DFT results

compound; space group; method; result
In2Ga9Al; P4/mmm; r2SCAN; "In-5s N(E_F) per eV per In atom 0.12; In-5p N(E_F) per eV per In atom 0.30; Ga-4s N(E_F) per eV per Ga atom 0.10; Ga-4p N(E_F) per eV per Ga atom 0.31; Al-3p N(E_F) per eV per Al atom 0.18"
Zr₄SnC₂Te; P6̄m2, no. 187; r2SCAN; "Zr-4d N(E_F) per eV per Zr atom 0.48; Sn-5s N(E_F) per eV per Sn atom 0.036; Sn-5p N(E_F) per eV per Sn atom 0.35; C-2p N(E_F) per eV per C atom 0.061; Te-5s N(E_F) per eV per Te atom 0.015; Te-5p N(E_F) per eV per Te atom 0.060"
Sr2AlSi3; Imm2; r2SCAN; "Sr-4d N(E_F) per eV per Sr atom 0.36; Al-3p N(E_F) per eV per Al atom 0.34; Si-3p N(E_F) per eV per Si atom 0.25"
Nb₂VRh₉; P4/mmm, no. 123; r2SCAN; "Nb-4d N(E_F) per eV per Nb atom 0.24; V-3d N(E_F) per eV per V atom 0.50; Rh-4d N(E_F) per eV per Rh atom 0.47"